Computed values

With DFT-r2SCAN, we obtain for Mo2CuGa5 (P-4m2) a worst-axis resistivity scaling figure of merit ρ0 × λ of 229 ×10⁻¹⁶ Ω m². With DFT-r2SCAN, we obtain for orthorhombic Cu4AgZn2 (Immm, orthorhombic) a worst-axis resistivity scaling figure of merit ρ0 × λ of 13.3 ×10⁻¹⁶ Ω m². With DFT-r2SCAN, we obtain for BaNi4As2 (Cmmm) a worst-axis resistivity scaling figure of merit ρ0 × λ of 39.8 ×10⁻¹⁶ Ω m². With DFT-r2SCAN, we obtain for Hf8Rh2O (C2/m) a worst-axis resistivity scaling figure of merit ρ0 × λ of 39.2 ×10⁻¹⁶ Ω m². Calculations on orthorhombic Pd6ZnAl5 (Immm, orthorhombic) with DFT-r2SCAN yield a worst-axis resistivity scaling figure of merit ρ0 × λ of 9.16 ×10⁻¹⁶ Ω m². With DFT-r2SCAN, we obtain for tetragonal PtGa5 (I4/mcm, tetragonal) a worst-axis resistivity scaling figure of merit ρ0 × λ of 51.2 ×10⁻¹⁶ Ω m². With DFT-r2SCAN, we obtain for orthorhombic Bi2CuSnS5 (Cmc21, orthorhombic) a worst-axis resistivity scaling figure of merit ρ0 × λ of 56.8 ×10⁻¹⁶ Ω m². Calculations on orthorhombic CrTh2N3 (Immm, orthorhombic) with DFT-r2SCAN yield a worst-axis resistivity scaling figure of merit ρ0 × λ of 292 ×10⁻¹⁶ Ω m². With DFT-r2SCAN, we obtain for tetragonal NdFe4Al8 (I4/mmm, tetragonal) a worst-axis resistivity scaling figure of merit ρ0 × λ of 23.6 ×10⁻¹⁶ Ω m² and a transport spin polarisation of 22 %. With DFT-r2SCAN, we obtain for orthorhombic VCrP (Ima2, orthorhombic) a worst-axis resistivity scaling figure of merit ρ0 × λ of 39.2 ×10⁻¹⁶ Ω m² and a transport spin polarisation of -13 %. With DFT-r2SCAN, we obtain for monoclinic HfZr3Si4 (Pm, monoclinic) a worst-axis resistivity scaling figure of merit ρ0 × λ of 34.5 ×10⁻¹⁶ Ω m². With DFT-r2SCAN, we obtain for orthorhombic TmPtGa (Pnma, orthorhombic) a worst-axis resistivity scaling figure of merit ρ0 × λ of 24.2 ×10⁻¹⁶ Ω m². Calculations on tetragonal LaPd2Sn2 (I4/mmm, tetragonal) with DFT-r2SCAN yield a worst-axis resistivity scaling figure of merit ρ0 × λ of 16.0 ×10⁻¹⁶ Ω m². With DFT-r2SCAN, we obtain for monoclinic Pd8ZnSb2 (C2/m, monoclinic) a worst-axis resistivity scaling figure of merit ρ0 × λ of 16.5 ×10⁻¹⁶ Ω m². With DFT-r2SCAN, we obtain for In5Te (Cmmm) a worst-axis resistivity scaling figure of merit ρ0 × λ of 15.3 ×10⁻¹⁶ Ω m². With DFT-r2SCAN, we obtain for Pd6AgGe (P4/mmm) a worst-axis resistivity scaling figure of merit ρ0 × λ of 12.6 ×10⁻¹⁶ Ω m². With DFT-r2SCAN, we obtain for orthorhombic HfTaGe (Pnma, orthorhombic) a worst-axis resistivity scaling figure of merit ρ0 × λ of 32.6 ×10⁻¹⁶ Ω m². Calculations on tetragonal Ba2CaPt4Ga3 (P-4m2, tetragonal) with DFT-r2SCAN yield a worst-axis resistivity scaling figure of merit ρ0 × λ of 27.6 ×10⁻¹⁶ Ω m². With DFT-r2SCAN, we obtain for monoclinic Zr2TiNi3PdAs4 (Pm, monoclinic) a worst-axis resistivity scaling figure of merit ρ0 × λ of 246 ×10⁻¹⁶ Ω m². Calculations on tetragonal TiVAl2 (P4/mmm, tetragonal) with DFT-r2SCAN yield a worst-axis resistivity scaling figure of merit ρ0 × λ of 20.2 ×10⁻¹⁶ Ω m². With r2SCAN+rVV10, we obtain for rhombohedral Y8Ge3Te5 (R-3m, rhombohedral) a worst-axis resistivity scaling figure of merit ρ0 × λ of 32.0 ×10⁻¹⁶ Ω m². With DFT-r2SCAN, we obtain for orthorhombic Y2RhSi (Amm2, orthorhombic) a worst-axis resistivity scaling figure of merit ρ0 × λ of 39.9 ×10⁻¹⁶ Ω m². Calculations on monoclinic Sr8ZnSn2 (C2/m, monoclinic) with DFT-r2SCAN yield a worst-axis resistivity scaling figure of merit ρ0 × λ of 149 ×10⁻¹⁶ Ω m² and a transport spin polarisation of 39 %. Calculations on tetragonal Mg2VPd9 (P4/mmm, tetragonal) with DFT-r2SCAN yield a worst-axis resistivity scaling figure of merit ρ0 × λ of 27.1 ×10⁻¹⁶ Ω m².